* Zr2BC (Cmcm): r2SCAN resistivity at 300 K of a square wire 8 nm wide in r2SCAN, with any correction for spin-orbit coupling 30.1 μΩ cm, Drude lifetime of the electrons at 300 K in r2SCAN, with any correction for spin-orbit coupling 12.8 fs, phonon-limited resistivity at 77 K by Ziman's formula in r2SCAN, with any correction for spin-orbit coupling 2.06 μΩ cm, plasma energy in r2SCAN, with any correction for spin-orbit coupling 3.75 eV, rise of the phonon-limited resistivity with temperature at 300 K in r2SCAN, with any correction for spin-orbit coupling 0.463 % per K, ratio of the highest to the lowest resistivity by direction in r2SCAN, with any correction for spin-orbit coupling 2.16